In2Ba3As4 [C2/c] was studied in r²SCAN+rVV10, where its elastic modulus c46 equals -2.2 GPa.
A Li atom occupying a Ga lattice site in GaN (in the growth regime where the defect forms most readily) was studied in r²SCAN with HSE06 band edges (remark: further charges may be stable), where its E_f(q = -1, EF = E_VBM) equals 5.03 eV and its E_f(q = -2, EF = E_VBM) equals 6.35 eV.
Within r²SCAN+rVV10, 2H-NiSrO3 is found to have a calculated electronic band gap of 1.65 eV.
Within mBEEF, W4Mo [Fmmm] is found to have a calculated electronic band gap of 0.00 eV.